First-principles data

1. NaLiS (sodium lithium sulfide) (No. 129), (001) surface plane: r²SCAN surface energy 0.3 J/m2
2. Na3SbO4 (P2/c), (10-1) surface: r²SCAN surface energy 0.7 J/m2
3. V₃Sn intermetallic (No. 223), (100) surface plane, terminated by a half-occupied layer of V over V₂Sn: r²SCAN surface energy 1.9 J/m2
4. gamma′-Ni₃Al (110), terminated by a half-occupied layer of Ni over NiAl: r²SCAN surface energy 2.5 J/m2
5. Zn₄PS₂Br (211) (No. 121): r²SCAN surface energy 0.5 J/m2
6. Cu2Mg5Cd3I18 (P321), (01-11) surface: r²SCAN+rVV10 surface energy 0.2 J/m2
7. SrCdSeS (112̄0) (No. 160): r²SCAN+rVV10 surface energy 0.8 J/m2
8. Ag₂ZnSiO₄ (100) (No. 82), 7.4 Å thick: r²SCAN surface energy 1.0 J/m2
9. NbCuAl (I4mm), (110) surface, 16.2 Å film: GGA-PBEsol surface energy 2.0 J/m2
10. L21 Ru₂CrSn (110), terminated by Ru₂CrSn over Ru₂CrSn: r²SCAN surface energy 2.1 J/m2
11. Nb₂W₈Mo intermetallic (No. 12), (100) surface plane, 15.6 Å thick: HSE12 (remark: doubtful: it includes the strain energy of another functional's geometry) surface energy 3.8 J/m2
12. YScTe₃ (yttrium scandium telluride) (No. 11), (010) surface plane, 4.2 Å thick: HISS+SOC (remark: doubtful: it includes the strain energy of another functional's geometry) surface energy 0.4 J/m2
13. CsSO₃F (010) (No. 14), terminated by a half-occupied layer of O over S, Cs, OF, OF, Cs, S and 4 O: r²SCAN surface energy 0.2 J/m2
14. SrCaMgTeO₆ (112̄) (No. 7): r²SCAN surface energy 1.4 J/m2
15. Ca₃DyAlTi₃O₁₂ (311̄) (No. 7): r²SCAN surface energy 1.4 J/m2
16. CaZn₂Ge₂ (calcium zinc germanide) (No. 139), (112) surface plane: r²SCAN+rVV10 surface energy 0.8 J/m2